Calculated properties

Tm₅Os₄Ge₁₀ (P4/mbm, tetragonal) | r²SCAN | Ge 4p electron count per atom (filled states): 2.8 | germanium 4p band centre (filled states only, Fermi level at zero): -3.40 eV
WCo₂ (Fd-3m, cubic), keeping the TaCo₂ lattice | r²SCAN | wavenumber of the lowest-lying optical phonon at the Brillouin zone centre (negative if imaginary): 89.68 cm-1
Y₄GeO₈ (Pnma, orthorhombic) | HSE | clamped-ion dielectric permittivity ε(∞): 3.58 | n: 1.89 | birefringence Δn: 0.058 | R (below Eg): 0.095 | electronic polarizability αe: 19.4 Å³ per formula unit [observed: Y4GeO8 (phase not stated): refractive index 1.887]
α-quartz GeO₂ (P3₁21, trigonal), nearest-neighbor V_Ge–Hᵢ pair | PBE0 (remark: v_Ge–H_i(+1) can rearrange into a lower defect; v_Ge–H_i can rearrange into a lower defect) | donor level (+/0) above Ev: 2.68 eV